First-principles data

## Pt2TiO6 in Pmn21
r2SCAN+U results
bulk modulus: 236 GPa

## orthorhombic YMgInGa in Pmmm, no. 47
r2SCAN meta-GGA results
remark: metallic, and in good metals electrons carry most of the heat
B/G ratio: 1.29
longitudinal wave velocity: 4.76 km/s
shear-wave speed c_s: 2.94 km/s
Debye-averaged speed of sound: 3.24 km/s
Debye temperature θ_D: 344 K
minimum lattice thermal conductivity: 0.75 W m⁻¹ K⁻¹

## tetragonal BeZn3O4 in I-42m, no. 121
MACE-MPA-0 (machine-learned potential) results
cell volume per atom: 11 Å³ per atom

## Ga0.75Al0.25Sb/InSb0.3125P0.6875 interface, pseudomorphic on GaSb(001)
HSE06 with spin–orbit coupling results
valence-band edge of Ga0.75Al0.25Sb above that of InSb0.3125P0.6875: 0.339 eV
theoretical E_g(Ga0.75Al0.25Sb): 0.880 eV

## orthorhombic La2NiRhSi4 in Amm2, no. 38
r2SCAN meta-GGA results
net magnetization: 0.1 Bohr magnetons per atom

## monoclinic LaGa3SnS7 in P2_1/c, no. 14
r2SCAN meta-GGA results
5d orbital population per La atom (occupied states): 1.6
4f orbital population per La atom (occupied states): 0.2
occupied La 4f band centre relative to the VBM: -1.66 eV
4s orbital population per Ga atom (occupied states): 0.9
occupied Ga 4s band centre relative to the VBM: -7.83 eV
4p orbital population per Ga atom (occupied states): 1.7

## SrSi7N10 in Pc, at 600 K
r2SCAN meta-GGA results
phononic part of the thermal conductivity: 2.8 W m⁻¹ K⁻¹
lattice thermal conductivity κ_pure of isotopically pure material: 2.8 W m⁻¹ K⁻¹
κ_lat (grain size 100 nm): 2.7 W m⁻¹ K⁻¹
lattice thermal diffusivity: 0.97 mm²/s
isochoric heat capacity Cv: 2.91 MJ/(m³ K)
anharmonic linewidth/frequency (heat-capacity-weighted, %): 3.2

## hexagonal SrIr in P6_3/mmc, no. 194
r2SCAN+rVV10 results
absolute local spin moment on Ir including SOC: 0.56 μB

## rhombohedral AgNiTe2 in R-3m, no. 166
DFT (PBEsol) results
intrinsic resistivity at 300 K: 20 micro-ohm cm

## Ta2C(0001) on a CaMoO4(101) substrate
r2SCAN+rVV10 results
shortest nearest-neighbor distance across the interface: 1.96 Å
potential step due to the interface dipole: 2.48 eV

## BaSrMgTeO6 in F-43m
r2SCAN meta-GGA results
remark: signs depend on the cell's orientation
piezoelectric charge constant (d14): -3.0 pC/N

## monoclinic Mg2Ni2Ga in C2/c, no. 15
r2SCAN meta-GGA results
worst-axis ρ_0λ: 27.4 ×10⁻¹⁶ Ω m²